First-principles data

Formula; Symmetry; Theory; Result
CrRh2 intermetallic; I4/mmm; DFT-r2SCAN; "σ_abs/V for a small spherical nanoparticle in water at λ = 400–700 nm 8.5 μm²/μm³; σ_abs/V for a small spherical nanoparticle in water at λ = 700–1350 nm 2.4 μm²/μm³"
CdCN3H6Br3; C2/c; r²SCAN+rVV10; "elastic tensor component C44 5.3 GPa; elastic tensor component C55 7.0 GPa; elastic tensor component C66 4.6 GPa; elastic tensor component C15 2.1 GPa; elastic tensor component C25 -4.8 GPa; elastic tensor component C35 -5.1 GPa"